Compound  Symmetry  Functional  Remark  Result
Fe2 Hf1  Fd-3m  MS-B86bl  -  conventional cell volume (24 atoms) 335.5 Å³
NaAlSe2  I4/mcm  DFT (r2SCAN)  -  conventional cell volume 369.8 Å³; number of atoms in the cell 16
double perovskite Ba2LuBiO6  -  r2SCAN+rVV10  -  conventional cell volume 618.4 Å³; number of atoms in the cell 40; volume per atom 15.46 Å³
Pd7 W1  Fm-3m  DFT (r2SCAN)  -  conventional cell volume 477.7 Å³; number of atoms in the cell 32
Co1 Ir3 Nb2  C2/m  hybrid DFT (HSE06)  doubtful  conventional cell volume (Z = 2) 182.2 Å³
La1 Na1 Se2  R-3m  DFT (r2SCAN)  -  conventional cell volume (hexagonal axes, Z = 3) 343.1 Å³
Sc5Rh4Cu  P4/mmm  DFT-PBEsol  -  conventional cell volume (Z = 1) 163.4 Å³; volume per atom 16.34 Å³
Br3 Tc1  Pmmn  r2SCAN+rVV10  -  conventional cell volume (Z = 4) 436.5 Å³